{"compound": "V12Co3Ni", "space_group": "Pmmm", "method": "DFT (r2SCAN)", "plasma frequency [eV]": 2.75, "rms Fermi velocity [×10⁵ m/s]": 2.29, "resistivity times mean free path [×10⁻¹⁶ Ω m²]": 16.4, "lowest plasma frequency [eV]": 2.66, "highest plasma frequency [eV]": 2.83, "resistivity times mean free path along best axis [×10⁻¹⁶ Ω m²]": 15.2}
{"compound": "BaHgSbH", "space_group": "P4/nmm", "system": "constrained to the BaHgAsH lattice", "method": "DFT (r2SCAN)", "theoretical band gap [eV]": 0.0}
{"compound": "KYCrCl6", "space_group": "C2/c", "method": "r2SCAN+U+rVV10", "magnetisation [T]": 0.18}
{"compound": "RbAgYBr6", "space_group": "C2", "method": "hybrid DFT (HSE06)", "theoretical least direct gap [eV]": 1.26}
{"compound": "Cs2Cu2ZrTe4", "space_group": "C222", "system": "-2.25% (001) biaxial strain, out-of-plane dimension fixed", "method": "hybrid DFT (HSE06)", "mean distance to the nearest neighbour [Å]": 2.931, "shortest distance from Zr to its first shell of neighbours [Å]": 2.717, "longest distance from Zr to its first shell of neighbours [Å]": 2.717}
{"compound": "La2Pd2O5", "space_group": "P42/m", "method": "DFT (r2SCAN)", "electron Frohlich coupling": 2.12, "electron polaron binding [meV]": 94, "electron polaron mass [m_e]": 2.0, "mean longitudinal polar phonon [meV]": 43}
{"compound": "CaTaVO6", "space_group": "Cm", "method": "B3PW91", "remark": "doubtful: it includes the strain energy of another functional's geometry", "energy of mixing from CaV2O6 and CaTa2O6 in the C2/m structure [meV/atom]": 35.37}
{"compound": "NaCuTe", "space_group": "P4/nmm", "method": "DFT (r2SCAN)", "nearest neighbours (Cu–Te) [Å]": 2.69, "nearest neighbours (Na–Te) [Å]": 3.17}
{"compound": "SrBi2Sc2O7", "space_group": "R32", "method": "AM05", "theoretical smallest direct gap [eV]": 3.710}
{"compound": "Cs2Hg3Ge2S8", "space_group": "P-1", "method": "r2SCAN+rVV10", "quadrupole coupling size (Ge) [MHz]": 9.91, "highest NQR line (Ge) [MHz]": 1.61}
{"compound": "SnHg4Se2Te3", "space_group": "R3m", "method": "hybrid DFT (HSE06)", "formation energy [eV per atom]": -0.1}
{"compound": "TaFeIrGa", "space_group": "F-43m", "method": "DFT (r2SCAN)", "unscreened plasma energy of free electrons [eV]": 2.95, "lowest plasmon [eV]": 16.74, "sunlight absorbed by an opaque piece [%]": 51, "daylight through a 10 nm film [%]": 23, "mean interband ε2 from 800 to 2500 nm": 26}
{"compound": "Li7W5O16", "space_group": "Cm", "method": "DFT (r2SCAN)", "shear modulus [GPa]": 62, "Young's modulus [GPa]": 159}
{"compound": "NaCl-type LaP", "system": "S atom occupying a P lattice site (S_P), under the most favorable growth conditions for the defect", "method": "r2SCAN+rVV10 with HSE06 band edges", "remark": "Its formation energy is below zero at every Fermi level, so either the crystal takes up this defect in bulk, or a competing phase that would limit it isn't listed", "formation energy with Fermi level in mid gap [eV]": -0.51}
{"compound": "SrZrO3", "space_group": "P4/mbm", "method": "DFT (r2SCAN)", "quadrupole coupling size (Zr) [MHz]": 1.66, "highest NQR line (Zr) [MHz]": 0.497}
{"compound": "(NH4)2HgCl4·H2O", "space_group": "Pbam", "method": "r2SCAN+rVV10", "field gradient Vzz (O) [×10²¹ V/m²]": -13.0, "field gradient's asymmetry (O)": 0.88, "quadrupole coupling size (O) [MHz]": 8.07, "highest NQR line (O) [MHz]": 2.18}